| Crystal | Symmetry | Theory | Hole effective mass in the ab plane [m₀] | Hole eff. mass (c direction) [m₀] |
|---|---|---|---|---|
| In2MgTe4 | I-4 | r2SCAN+rVV10 | 0.72 | 0.78 |